Simulation summary

1. GdKPo₂ (R3̄m), 155Gd Mössbauer spectrum: r2SCAN+rVV10 gadolinium isomer shift δ_IS (rel. to source in SmPd₃ matrix) 0.54 mm/s, Gd quadrupole coupling constant -0.02 mm/s, gadolinium electric field gradient (V_zz) -0.044 ×10²¹ V/m², gadolinium electric field gradient (EFG) asymmetry parameter 0.61
2. Ge₂Te₃ (P1): r2SCAN+rVV10 heat of formation -0.04 eV atom⁻¹
3. BBrCd₂ClKO₃ (R3): hybrid DFT (HSE06) minimum optical phonon frequency ω_min at the Γ point (imaginary modes negative) 29.46 cm-1
4. Ca₂Cu₅Pd₅ (Pmmm): DFT (r2SCAN) heat of formation -0.38 eV atom⁻¹
5. Al₂Pd₅U (I4/mmm): vdW-DF-cx calculated E_g 0.00 eV
6. C₁₃H₆F₃I₂N (P2₁2₁2₁), pressurized to 6 GPa: B1WC calculated minimum direct band gap 2.595 eV
7. CsNpO₅Rb₂ (Immm): DFT (r2SCAN) ΔE_hull 0.0 meV/atom, cohesive energy 4.71 eV atom⁻¹, ρ 5.56 g/cm3, formation energy per atom including spin-orbit coupling -2.446 eV atom⁻¹
8. AgAlTi₂ (P4/mmm): HSE12 (remark: doubtful: a missing or small moment may come from starting with too little spin, or none; without LO-TO splitting) ω_max(Γ) 306 cm-1
9. AgMgVCl6 (P-31c): r2SCAN+U Ag 4d orbital occupancy per atom 9.9, occupied Ag 4d band center relative to the valence band maximum -1.57 eV, V 3d orbital occupancy per atom 3.4, occupied V 3d band center relative to the valence band maximum -2.06 eV, Cl 3p orbital occupancy per atom 5.6, occupied Cl 3p band center relative to the valence band maximum -2.74 eV
10. SnGe7Te8 (R3m): r2SCAN+rVV10 and r2SCAN (remark: signs depend on the cell's orientation) e15 -2.61 C m⁻², e22 0.60 C m⁻², e31 0.17 C m⁻², e33 -1.83 C m⁻²
11. Ac6CmO12 (R-3): DFT (r2SCAN) m_h* (ab plane) 5.7 m0, m*_h,∥c 14 m0
12. IrMoPtW (Pmmm): hybrid DFT (HSE06) V/N 14.8 A^3/atom
13. Ag₂BaSe₂SiTe₂ (Fmm2): DFT (r2SCAN) r2SCAN band gap without spin-orbit coupling 0.78 eV
14. AtBa₂P (R3̄m): hybrid DFT (HSE06) calculated E_g 1.97 eV
15. AsSSc₂(101̄1) slab (R3̄m), outermost layer Sc, subsurface As: DFT (r2SCAN) vacuum work function 3.09 eV
16. monoclinic O₇P₂Si, T/K = 300: DFT (r2SCAN) phonon frequency below which 50% of the heat is carried 104 cm-1, phonon frequency below which 90% of the heat is carried 338 cm-1
17. Ga₂MgO₆Ti (R3): DFT (r2SCAN) magnesium electric field gradient (V_zz) 0.74 ×10²¹ V/m², magnesium electric field gradient (EFG) asymmetry parameter 0.00, unsigned quadrupole coupling constant (QCC) of Mg 3.58 MHz, highest NQR transition frequency for Mg 1.07 MHz, titanium electric field gradient (V_zz) 2.60 ×10²¹ V/m², titanium electric field gradient (EFG) asymmetry parameter 0.00
18. zinc-blende CdTe (F-43m): HSE06+D3 calculated E_g 1.69 eV [measured: band gap 1.45 eV (cubic)]
19. AgO₈ScW₂ (C2/c): DFT (r2SCAN) incompressibility 128 GPa
20. LaO₉Ta₃ (Pnma): GW (G₀W₀@r2SCAN) calculated direct gap E_g^dir 4.62 eV, VBM quasiparticle weight Z 0.76, CBM quasiparticle weight Z 0.81, calculated band gap including spin-orbit coupling 4.58 eV, calculated min. direct gap (incl. SOC) 4.58 eV [measured: LaO9Ta3 (perovskite): band gap 3.87 eV]
21. ErFS(001) slab (P4/nmm), outermost layer S, subsurface Er: DFT (r2SCAN) E_surf 0.51 J m-2
22. SSe₂Zn₃ (Cmc2₁): hybrid DFT (HSE06) calculated minimum direct band gap 2.880 eV
23. La₂O₁₂W₃ (C2/c), holes: r2SCAN+SOC (remark: The holes are so heavy that they may hop rather than move in bands, which the calculation assumes) absolute Seebeck coefficient S(T = 900 K) at doping level N = 1e+18 cm⁻³ 833 uV/K, absolute Seebeck coefficient S(T = 900 K) at doping level N = 1e+19 cm⁻³ 634 uV/K, absolute Seebeck coefficient S(T = 900 K) at doping level N = 1e+20 cm⁻³ 436 uV/K, absolute Seebeck coefficient S(T = 900 K) at doping level N = 1e+21 cm⁻³ 239 uV/K
24. m-HfO₂, Y_{Hf}-S_{O}: hybrid DFT (HSE06) (remark: S_O–Y_Hf(+7) may not be converged; a level of S_O–Y_Hf may be missing) metastable (+6/+7) thermodynamic transition level above the valence band edge 1.20 eV, metastable (+6/+7) thermodynamic transition level below the conduction band edge 4.49 eV